## Ni5In3 (Cmcm)
r²SCAN results
unit-cell volume: 457.0 Å³
number of atoms in the cell: 32

## MgCr2Se4 (Fd-3m)
MACE-MPA-0 (machine-learned potential) results
unit cell volume: 1253 Å³
number of atoms in the cell: 56
volume per atom: 22.38 Å³

## KLi₂LuSb₂ (No. 164)
HSE06 results
unit-cell volume (Z = 1): 161.1 Å³
volume per atom: 26.85 Å³

## B₅Ni₁₂Zn (No. 71)
r²SCAN results
unit cell volume: 328.3 Å³
number of formula units Z: 2
volume per atom: 9.120 Å³